Task: estimate the r2SCAN+rVV10 result for W2C(010) (Pbcn) grown on CaSb2O6(11-20) (P-31m), coincidence cell 2 (remark: this method failed a lab check: work of separation).
Answer: work of separation W_sep 4.13 J/m^2

Task: estimate the r2SCAN + SOC result for holes in the valence band of rhombohedral yttrium triiodide (YI3) (R-3, rhombohedral).
Answer: thermoelectric power (TEP) at 900 K with doping of 1e+18 per cubic centimetre 688 μV/K, thermoelectric power (TEP) at 900 K with doping of 1e+19 per cubic centimetre 490 μV/K, thermoelectric power (TEP) at 900 K with doping of 1e+20 per cubic centimetre 296 μV/K and thermoelectric power (TEP) at 900 K with doping of 1e+21 per cubic centimetre 117 μV/K

Task: estimate the HSE06 + SOC result for electrons in GaAl2As3 (Cc).
Answer: maximum PF/τ at 300 K 10 ×10¹⁰ W/(m K² s), maximum PF/τ at 600 K 41 ×10¹⁰ W/(m K² s) and maximum PF/τ at 900 K 82 ×10¹⁰ W/(m K² s)

Task: estimate the r2SCAN+rVV10 result for Fm-3m NaBr(100) on P3121 Te(10-10).
Answer: work of separation W_sep 0.192 J/m^2, d_min (film–substrate) 3.54 Å and interface dipole potential -0.0729 eV

Task: estimate the hybrid DFT (HSE06) result for cubic Cs2LiPuAt6 (Fm-3m, cubic).
Answer: calculated smallest direct gap 2.47 eV

Task: estimate the r2SCAN+rVV10 result for C13H9ClN2O2S (P-1).
Answer: calculated E_gap 2.59 eV

Task: estimate the hybrid DFT (HSE06) result for Ga_{In} in amorphous indium-oxygen (40 at.% In and 60 at.% O) (remark: this method missed its lab check; a learned potential made the glass; only 3 of 6 sites gave a value).
Answer: spread (1σ) across sites of the vertical defect level above E_v for charge +1 to 0 0.47 eV

Q: What does DFT (r2SCAN) give for RbGa(SeO4)2 (P-3)?
A: The ab-plane effective electron mass is 0.54 m0 and the electron effective mass along c is 0.78 m0.